Formula	Space group	Case	Theory	Result
Ag2ZrTe3	C2/m	-	r2SCAN+rVV10	shear modulus 18 GPa; Young's modulus 47 GPa
α-GaN	-	Ge_{Ga}–O_{N}	hybrid DFT (HSE06)	net spin moment (charge +2) 0 μB; net spin moment (charge 0) 0 μB
Cd3S2Se	P63mc	-	hybrid DFT (HSE06)	calculated band gap 1.8 eV
TlGdS2	R-3m	-	r2SCAN+rVV10	electron mass (in the ab plane) 1.6 m_e; electron mass (along c) 1.0 m_e
AlCl3	R-3	under 4.5 GPa	CHGNet 0.3.0+D3(BJ) (machine-learned potential)	lowest optical phonon at the zone centre (negative if imaginary) 123.9 cm⁻¹
BaPtSn3	I4mm	-	DFT (r2SCAN)	electron phonon coupling lambda 0.33; three lowest branches share of lambda 28 %; superconducting temperature 0.00 K; superconducting temperature anisotropic 0.00 K; Sommerfeld coefficient with phonon enhancement 5.0 mJ/(K² mol of formula units); states of both spins at Fermi level 0.32 per eV per atom
PbSnPoSe	R3m	-	r2SCAN+rVV10	field gradient Vzz (Pb) -0.92 ×10²¹ V/m²; field gradient's asymmetry (Pb) 0.00; field gradient Vzz (Sn) -0.65 ×10²¹ V/m²; field gradient's asymmetry (Sn) 0.00; field gradient Vzz (Po) 11.6 ×10²¹ V/m²; field gradient's asymmetry (Po) 0.00
YPd2Ga	P63/mmc	-	DFT (r2SCAN)	mean Bader charge (Y) 1.77 e; mean Bader charge (Pd) -0.99 e; mean Bader charge (Ga) 0.21 e